Calculated properties

WC-type tungsten mononitride was studied in PBEsol, where its single-crystal elastic constant C33 equals 749.0 GPa, its single-crystal elastic constant C44 equals 127.4 GPa, its ν (Hill average) equals 0.307, its longitudinal wave speed cL in a polycrystal equals 6.309 km s⁻¹, its isotropic aggregate VS equals 3.331 km s⁻¹ and its ΘD (elastic) equals 512.9 K.
hcp Hf in P63/mmc was studied in PBE0, where its single-crystal elastic constant C33 equals 236 GPa, its single-crystal elastic constant C44 equals 79.5 GPa and its single-crystal elastic constant C66 equals 75.0 GPa. Measurements on it find a C33 of 196.9 GPa (α, hcp, single crystal, 298 K, adiabatic), a C44 of 55.7 GPa (hcp, 298 K) and a C66 of 57.2 GPa (hcp, single crystal, 73 K, contains 4.1 mass% Zr).